Computed values

[r2SCAN] Re2Ta2Cu2O11Te2 (I4/mmm, #139): total spin moment = 0.00 μB/formula unit